Computed values

Rb2HfBr5F (I4mm)
functional: r²SCAN+rVV10
absolute value of eQV_zz/h at the hafnium nucleus: 2107 MHz
position of the highest-frequency peak in the hafnium NQR spectrum: 452 MHz
principal EFG component Vzz at the F site: 1.63 ×10²¹ V/m²
asymmetry parameter η of the F EFG tensor: 0.00

K2MoBr5Cl (C2)
functional: r²SCAN+U+rVV10
absolute value of eQV_zz/h at the chlorine nucleus: 20.2 MHz
position of the highest-frequency peak in the chlorine NQR spectrum: 10.8 MHz

Na2Cr(CO3)(SO4) (P21/m, No. 11)
functional: r²SCAN+U
absolute value of eQV_zz/h at the sulfur nucleus: 3.63 MHz
position of the highest-frequency peak in the sulfur NQR spectrum: 2.03 MHz

La3PdPt2 (R-3c)
functional: DFT (r2SCAN)
absolute value of eQV_zz/h at the palladium nucleus: 275 MHz
position of the highest-frequency peak in the palladium NQR spectrum: 82.6 MHz

RbNaScF5 (C2/c, No. 15)
functional: DFT (r2SCAN)
absolute value of eQV_zz/h at the sodium nucleus: 2.68 MHz
position of the highest-frequency peak in the sodium NQR spectrum: 1.34 MHz
principal EFG component Vzz at the Sc site: 2.82 ×10²¹ V/m²
asymmetry parameter η of the Sc EFG tensor: 0.04
absolute value of eQV_zz/h at the scandium nucleus: 15.0 MHz
position of the highest-frequency peak in the scandium NQR spectrum: 3.21 MHz

CaPd4CuGa2 (R-3m, No. 166)
functional: DFT (r2SCAN)
absolute value of eQV_zz/h at the copper nucleus: 6.52 MHz
position of the highest-frequency peak in the copper NQR spectrum: 3.26 MHz
principal EFG component Vzz at the Ga site: 6.69 ×10²¹ V/m²
asymmetry parameter η of the Ga EFG tensor: 0.00
absolute value of eQV_zz/h at the gallium nucleus: 27.7 MHz
position of the highest-frequency peak in the gallium NQR spectrum: 13.8 MHz

Zr5BBi3 (P63/mcm)
functional: DFT (r2SCAN)
absolute value of eQV_zz/h at the bismuth nucleus: 316 MHz
position of the highest-frequency peak in the bismuth NQR spectrum: 50.9 MHz

RbGaBr3 (P21/c)
functional: r²SCAN+rVV10
absolute value of eQV_zz/h at the gallium nucleus: 37.3 MHz
position of the highest-frequency peak in the gallium NQR spectrum: 18.9 MHz

NaMgAlCl6 (P-31c, No. 163)
functional: DFT (r2SCAN)
absolute value of eQV_zz/h at the magnesium nucleus: 1.28 MHz
position of the highest-frequency peak in the magnesium NQR spectrum: 0.383 MHz
principal EFG component Vzz at the Al site: -0.02 ×10²¹ V/m²
asymmetry parameter η of the Al EFG tensor: 0.00
absolute value of eQV_zz/h at the aluminum nucleus: 0.070 MHz
position of the highest-frequency peak in the aluminum NQR spectrum: 0.021 MHz

CaMg(AsO4)F (C2/c)
functional: DFT (r2SCAN)
absolute value of eQV_zz/h at the magnesium nucleus: 6.27 MHz
position of the highest-frequency peak in the magnesium NQR spectrum: 1.77 MHz
principal EFG component Vzz at the As site: 1.35 ×10²¹ V/m²
asymmetry parameter η of the As EFG tensor: 0.90
absolute value of eQV_zz/h at the arsenic nucleus: 10.2 MHz
position of the highest-frequency peak in the arsenic NQR spectrum: 5.74 MHz

BeZnSn2As4 (I-4, No. 82)
functional: DFT (r2SCAN)
absolute value of eQV_zz/h at the zinc nucleus: 2.80 MHz
position of the highest-frequency peak in the zinc NQR spectrum: 0.840 MHz
principal EFG component Vzz at the As site: -17.9 ×10²¹ V/m²
asymmetry parameter η of the As EFG tensor: 0.56
absolute value of eQV_zz/h at the arsenic nucleus: 135 MHz
position of the highest-frequency peak in the arsenic NQR spectrum: 70.9 MHz

Ag2GaGeSe4 (I-4, No. 82)
functional: r²SCAN+rVV10
absolute value of eQV_zz/h at the germanium nucleus: 2.13 MHz
position of the highest-frequency peak in the germanium NQR spectrum: 0.354 MHz
principal EFG component Vzz at the Se site: -19.3 ×10²¹ V/m²
asymmetry parameter η of the Se EFG tensor: 0.88

Ba2Mg4GeSi3 (P-4m2, No. 115)
functional: DFT (r2SCAN)
absolute value of eQV_zz/h at the germanium nucleus: 93.3 MHz
position of the highest-frequency peak in the germanium NQR spectrum: 15.6 MHz

MnCoAs (P-62m)
functional: DFT (r2SCAN)
absolute value of eQV_zz/h at the cobalt nucleus: 24.1 MHz
position of the highest-frequency peak in the cobalt NQR spectrum: 4.81 MHz

La2GaSb4 (P-4m2, No. 115)
functional: r²SCAN+rVV10
absolute value of eQV_zz/h at the gallium nucleus: 2.15 MHz
position of the highest-frequency peak in the gallium NQR spectrum: 1.07 MHz

Ge2N3H (Cmc21)
functional: DFT (r2SCAN)
absolute value of eQV_zz/h at the hydrogen nucleus: 0.242 MHz
position of the highest-frequency peak in the hydrogen NQR spectrum: 0.191 MHz